DFT results

- CoNiPt2 (P-1): WC (remark: another spin order may be lower) total magnetic moment per formula unit 3.36 μB
- hafnium niobium titanium oxide HfNbTi2O8 (Cmm2, No. 35): DFT-r2SCAN (remark: another spin order may be lower) total magnetic moment per formula unit 1.03 μB
- Au-Mn compound Au6Mn5 (Immm, No. 71): DFT-r2SCAN (remark: not the ground state) total magnetic moment per formula unit 21.75 μB
- caesium dichloroiodide (CsICl2) (P63/mmc, No. 194): HSE06+D3 total magnetic moment per formula unit 0.00 μB